Simulation summary

formula & symmetry & case & method & remark & result \\
\hline
rhombohedral Mg3Ni3PtO8 & No. 166 & - & r²SCAN+U & - & atomic volume 10.0 Å³ per atom \\
tetragonal Ca2Pd3GaGe4 & No. 115 & - & r²SCAN & metallic, and in good metals electrons carry most of the heat & longitudinal elastic wave velocity (v_l) 4.25 km/s; minimum lattice contribution to the thermal conductivity 0.61 W/m·K \\
tetragonal HgAl2Te4 & No. 82 & electrons in the conduction band & HSE06 + spin-orbit coupling & - & peak relaxation-time-normalized power factor at room temperature 8.1 ×10¹⁰ W/(m K² s); peak relaxation-time-normalized power factor at 600 K 22 ×10¹⁰ W/(m K² s); peak relaxation-time-normalized power factor at 900 K 38 ×10¹⁰ W/(m K² s) \\
orthorhombic VFe14Co & No. 65 & - & r²SCAN & - & minimum Fe–Co interatomic distance 2.46 Å; minimum Fe–Fe interatomic distance 2.46 Å; minimum V–Fe interatomic distance 2.48 Å \\
amorphous InGaZnO4 & - & In vacancy & HSE06 & this method missed its lab check; a learned potential made the glass; only 2 of 6 sites gave a value & standard deviation over sites of the vertical charge transition level above the VBM, charge -3 to -2 0.06 eV \\
Hg2ZnS3 & Cmc21 & holes & r²SCAN + spin-orbit coupling & The undoped crystal's own electrons and holes change the coefficient by 10 μV/K or more up to 10¹⁸ per cm³ at 600 K and up to 10¹⁹ at 900 K, and the second set's often at heavier doping and lower temperature too. Those values, of which some even have their sign reversed, hang on the gap, and on giving electrons and holes the same relaxation time. r2SCAN usually makes a gap too narrow. HSE06 gives these bands a gap of 1.25 eV & Seebeck coefficient at room temperature and a carrier concentration of 1e+18 cm⁻³ 521 uV/K; Seebeck coefficient at room temperature and a carrier concentration of 1e+19 cm⁻³ 328 uV/K; Seebeck coefficient at room temperature and a carrier concentration of 1e+20 cm⁻³ 161 uV/K; Seebeck coefficient at room temperature and a carrier concentration of 1e+21 cm⁻³ 57 uV/K \\
orthorhombic Ba5SrIn6 & No. 71 & - & r²SCAN & - & bulk resistivity times mean free path along the axis where the product is largest 150 ×10⁻¹⁶ Ω m² \\
hexagonal Mn2Ge & No. 194 & - & r²SCAN & - & first moment of the normalized manganese partial phonon density of states 171 1/cm; first moment of the normalized germanium partial phonon density of states 156 1/cm \\